Calculated properties

r2SCAN+rVV10 predicts that Ca2La2TeSe3 (space group R-3m) has a total magnetic moment of 0.00 μB/formula unit.
r2SCAN meta-GGA gives Sn5Si (space group Imm2) a total magnetic moment of 0.00 μB/formula unit.
HSE06+D3 predicts that MoTeSe (space group Pnnm) has a total magnetic moment of 0.00 μB/formula unit.
r2SCAN+U predicts that BaCoSiO4 (space group P63) has a total magnetic moment of 0.00 μB/formula unit.
DFT-LDA predicts that HMnCl3 (space group P-1) (remark: not the ground state) has a total magnetic moment of 5.0 μB/formula unit.
r2SCAN meta-GGA predicts that Ni2Co3O8 (space group C2/m) has a total magnetic moment of 0.00 μB/formula unit.
DFT (PBEsol) gives Fe3Co2Pt (space group Cmmm) (remark: another spin order may be lower) a total magnetic moment of 12.21 μB/formula unit.
r2SCAN+rVV10 predicts that LaAgO2 (space group R-3m) has a total magnetic moment of 0.00 μB/formula unit.